First-principles data

At the DFT (r2SCAN) level, Ni$_4$LaSi$_2$ (I4/mcm) shows an energy above the ground-state hull of 80 meV per atom, a cohesive energy E$_c$ of 5.12 eV per atom, a DOS at E$_F$ of 0.53 per eV per atom, a Sommerfeld parameter γ from the bare DOS at E$_F$ of 8.75 mJ/(mol K²) and a ρ of 7.33 g/cm^3.